DFT results

[r²SCAN] Sc3RhB7 (space group Cmcm): atomic volume = 10.2 Å^3/atom
[r²SCAN] ZrAgAu (space group P-6m2): reflectance (λ = 450 nm) = 62 %, reflectance (λ = 550 nm) = 62 %, reflectance (λ = 633 nm) = 61 %, reflectance (λ = 650 nm) = 59 %
[r²SCAN] Sr2TiSnO6 (space group I4/m): atomic volume = 12.6 Å^3/atom
[r²SCAN] Ag2InGaSe2Te2 (space group C2) (remark: without LO-TO splitting): highest-frequency Γ mode without LO–TO splitting = 223 cm^-1
[r²SCAN] TaZnAl4 (space group Pmmm): DOS at E_F with SOC = 0.30 per eV per atom, atomisation energy per atom including spin-orbit effects = 4.02 eV per atom
[r²SCAN] La2ScPd4Al3 (space group P-4m2): volume-normalised absorption cross-section of a small spherical particle in water over 400–700 nm = 25 μm²/μm³, volume-normalised absorption cross-section of a small spherical particle in water over 700–1350 nm = 5.8 μm²/μm³
[r2SCAN with HSE06 band edges] A-type Y2O3, substitutional Zr impurity at the Y site, at the defect's most favorable μ limit: formation energy ΔE_f with the Fermi level at the center of the bandgap = -0.63 eV
[r²SCAN] TiV3Ge2C2 (space group P3m1): Ti-site V_zz = 1.79 ×10²¹ V/m², (V_xx − V_yy)/V_zz at the Ti site = 0.00, Ti quadrupolar coupling magnitude = 10.7 MHz, highest nuclear quadrupole resonance frequency of titanium = 2.29 MHz